Calculated properties

Compound & Space group & System & Functional & Phonon thermal conductivity along the a axis [W m⁻¹ K⁻¹] & Lattice thermal conductivity along the b axis [W m⁻¹ K⁻¹] & κ_L,c [W m⁻¹ K⁻¹] \\
\hline
ZnPtF6 & R-3 & at 600 K & r2SCAN & 2.9 & 2.9 & 4.1 \\